First-principles data

## O6OsPb2Sc (R3)
r²SCAN results
formation energy: -1.85 eV per atom

## Ag2Mg5Sb4 (P-42m)
r²SCAN results
formation energy: -0.36 eV per atom